Ta3Co3N (Fd-3m) by r²SCAN => bulk elastic modulus 244 GPa
Cs2NaFeF6 (Fm-3m) by r²SCAN => bulk elastic modulus 43 GPa
BaAu2GeSeS3 (P1, triclinic) by r2SCAN+rVV10 => bulk elastic modulus 36 GPa
Mo2WPd3AlGe2 (Pm, monoclinic) by SevenNet-0 (machine-learned potential) => bulk elastic modulus 159 GPa
La3SnO3 (C2/m, monoclinic) by r²SCAN => bulk elastic modulus 82 GPa
CaInSeS (R3m) by PET-MAD-S 1.6 (machine-learned potential) => bulk elastic modulus 48 GPa
scheelite-type UGeO4 by r2SCAN+U => bulk elastic modulus 189 GPa
PbGe7 (P-4m2, tetragonal) by PBEsol => bulk elastic modulus 58 GPa